## ordered Al0.5Ga1.5O3 (Cm)
PBEsol results
unit cell volume: 204.7 Å³
number of atoms in the cell: 20

## Sn2Ta9C6 (P-31m)
r2SCAN results
volume of the conventional unit cell (Z = 1): 247.4 Å³

## Zn3Ag5 (Pm)
SevenNet-0 (machine-learned potential) results
unit cell volume: 135.5 Å³
number of formula units Z: 1

## BiCoTi3 (P21/m)
HSE06 results
conventional cell volume (Z = 2): 180.7 Å³